Simulation summary

triclinic Mo2O13P3 (No. 2)
functional: r2SCAN+U shifted to the HSE06 gap
computed onset above band gap: 1.26 eV
onset of direct absorption at 10 per μm: 3.17 eV
direct absorption at 589 nm: 0.00 per μm
efficiency of an ideal solar cell 0.5 μm thick by direct absorption: 11.4 %